{"compound": "BaSn2Te3", "space_group": "P-3m1", "method": "r2SCAN and r2SCAN+rVV10", "ε_∞": 15.0, "ε_0 − ε_∞": 186, "refr. index": 3.87, "Δn": 0.629, "reflectivity below the band gap": 0.347, "high-frequency polarizability α_∞ [Å³ per formula unit]": 42.0}
{"compound": "Ga2SiTe", "space_group": "I-42d", "method": "r2SCAN and r2SCAN+rVV10", "ε_∞": 12.2, "ε_0 − ε_∞": 2.27, "refr. index": 3.49, "Δn": 0.032, "reflectivity below the band gap": 0.308, "high-frequency polarizability α_∞ [Å³ per formula unit]": 19.2}
{"compound": "Sr2ScRuO6", "space_group": "C2/m", "method": "HSE06", "ε_∞": 5.19, "refr. index": 2.28, "Δn": 0.011, "reflectivity below the band gap": 0.152, "high-frequency polarizability α_∞ [Å³ per formula unit]": 17.6}
{"compound": "Se", "space_group": "C2221", "lab value": "Se (amorphous): electronic permittivity = 6.6 (298 K); Se (amorphous, glassy): refractive index = 2.77 (at 640 nm); Se (trigonal, P3121): size of the birefringence = 1.04", "method": "HSE06", "ε_∞": 7.07, "refr. index": 2.66, "Δn": 0.526, "reflectivity below the band gap": 0.206, "high-frequency polarizability α_∞ [Å³ per formula unit]": 4.67}
{"compound": "Sb2SeS2", "space_group": "Pnma", "method": "r2SCAN and r2SCAN+rVV10", "remark": "has imaginary modes", "ε_∞": 19.2, "refr. index": 4.38, "Δn": 2.686, "reflectivity below the band gap": 0.395, "high-frequency polarizability α_∞ [Å³ per formula unit]": 28.8, "largest ω_LO among the polar modes [cm⁻¹]": 307}
{"compound": "Sr3CoSb2O9", "space_group": "C2/m", "method": "HSE06", "ε_∞": 3.87, "refr. index": 1.97, "Δn": 0.022, "reflectivity below the band gap": 0.106, "high-frequency polarizability α_∞ [Å³ per formula unit]": 22.4}
{"compound": "BaAgAs", "space_group": "P63/mmc", "method": "r2SCAN and r2SCAN+rVV10", "ε_∞": 12.6, "ε_0 − ε_∞": 9.72, "refr. index": 3.55, "Δn": 0.961, "reflectivity below the band gap": 0.314, "high-frequency polarizability α_∞ [Å³ per formula unit]": 15.5}
{"compound": "Sc2SnO5", "space_group": "Amm2", "method": "r²SCAN", "ε_∞": 3.87, "lowest Γ-point optical vibrational wavenumber [cm⁻¹]": 108, "highest phonon frequency at Γ with the non-analytical term correction [cm⁻¹]": 814, "mean polar phonon frequency [cm⁻¹]": 346}
{"compound": "Ca6Si2NF", "space_group": "Fm-3m", "method": "r²SCAN", "remark": "has imaginary modes", "ε_∞": 13.8, "refr. index": 3.71, "Δn": 0.000, "reflectivity below the band gap": 0.331, "high-frequency polarizability α_∞ [Å³ per formula unit]": 41.8, "largest ω_LO among the polar modes [cm⁻¹]": 494}
{"compound": "KH2PO3S", "space_group": "Cm", "method": "r²SCAN", "ε_∞": 2.62, "ε_0 − ε_∞": 3.20, "refr. index": 1.62, "Δn": 0.089, "reflectivity below the band gap": 0.056, "high-frequency polarizability α_∞ [Å³ per formula unit]": 9.62}
{"compound": "CsGaH4", "space_group": "Pnma", "method": "r²SCAN", "ε_∞": 2.60, "ε_0 − ε_∞": 2.98, "refr. index": 1.61, "Δn": 0.016, "reflectivity below the band gap": 0.055, "high-frequency polarizability α_∞ [Å³ per formula unit]": 9.62}
{"compound": "Cu2MoS4", "space_group": "P-42m", "method": "r2SCAN and r2SCAN+rVV10", "ε_∞": 6.38, "ε_0 − ε_∞": 0.39, "refr. index": 2.53, "Δn": 0.517, "reflectivity below the band gap": 0.187, "high-frequency polarizability α_∞ [Å³ per formula unit]": 22.8}
{"compound": "Mg2BN2Br", "space_group": "C2/c", "method": "r²SCAN", "ε_∞": 3.49, "ε_0 − ε_∞": 5.54, "refr. index": 1.87, "Δn": 0.191, "reflectivity below the band gap": 0.092, "high-frequency polarizability α_∞ [Å³ per formula unit]": 10.0}
{"compound": "Sr3Mn2O8", "space_group": "R-3m", "method": "HSE06", "ε_∞": 3.72, "refr. index": 1.93, "Δn": 0.002, "reflectivity below the band gap": 0.101, "high-frequency polarizability α_∞ [Å³ per formula unit]": 20.2}
{"compound": "MgNb3O8", "space_group": "Cm", "method": "PBEsol+U", "ε_∞": 5.15, "ε_0 − ε_∞": 23.8, "refr. index": 2.27, "Δn": 0.080, "reflectivity below the band gap": 0.151, "high-frequency polarizability α_∞ [Å³ per formula unit]": 22.3}
{"compound": "CaSc2O4", "space_group": "Fd-3m", "method": "HSE06", "ε_∞": 3.50, "refr. index": 1.87, "Δn": 0.000, "reflectivity below the band gap": 0.092, "high-frequency polarizability α_∞ [Å³ per formula unit]": 10.1}
{"compound": "NiCrO(PO4)", "space_group": "C2/c", "method": "r2SCAN+U and HSE06", "ε_∞": 3.66, "ε_0 − ε_∞": 3.99, "refr. index": 1.91, "Δn": 0.081, "reflectivity below the band gap": 0.098, "high-frequency polarizability α_∞ [Å³ per formula unit]": 9.59}
{"compound": "NbF4", "space_group": "I4/mmm", "method": "r2SCAN+rVV10 and HSE06", "ε_∞": 2.67, "ε_0 − ε_∞": 15.6, "refr. index": 1.63, "Δn": 0.046, "reflectivity below the band gap": 0.058, "high-frequency polarizability α_∞ [Å³ per formula unit]": 5.59}
{"compound": "PbZr3O7", "space_group": "P21/m", "method": "HSE06", "ε_∞": 4.25, "refr. index": 2.06, "Δn": 0.032, "reflectivity below the band gap": 0.120, "high-frequency polarizability α_∞ [Å³ per formula unit]": 20.2}
{"compound": "Lu2Si2O7", "space_group": "P43212", "lab value": "Lu2Si2O7 (C2/m): refractive index = 1.74 (Ce-doped)", "method": "r²SCAN", "ε_∞": 3.29, "ε_0 − ε_∞": 6.15, "refr. index": 1.81, "Δn": 0.014, "reflectivity below the band gap": 0.084, "high-frequency polarizability α_∞ [Å³ per formula unit]": 13.3}
{"compound": "Y3FeAlS7", "space_group": "P63", "method": "r2SCAN and HSE06", "ε_∞": 6.31, "ε_0 − ε_∞": 9.40, "refr. index": 2.51, "Δn": 0.030, "reflectivity below the band gap": 0.185, "high-frequency polarizability α_∞ [Å³ per formula unit]": 37.6}
{"compound": "BaCu2GeS4", "space_group": "P3121", "method": "HSE06", "ε_∞": 6.04, "refr. index": 2.46, "Δn": 0.006, "reflectivity below the band gap": 0.178, "high-frequency polarizability α_∞ [Å³ per formula unit]": 25.9}
{"compound": "Ag2AlSbTe4", "space_group": "I-4", "method": "r2SCAN and r2SCAN+rVV10", "ε_∞": 10.9, "ε_0 − ε_∞": 9.93, "refr. index": 3.31, "Δn": 0.042, "reflectivity below the band gap": 0.287, "high-frequency polarizability α_∞ [Å³ per formula unit]": 49.0}
{"compound": "Sr2PdPtO6", "space_group": "R-3", "method": "HSE06", "ε_∞": 11.1, "refr. index": 3.34, "Δn": 0.160, "reflectivity below the band gap": 0.290, "high-frequency polarizability α_∞ [Å³ per formula unit]": 22.9}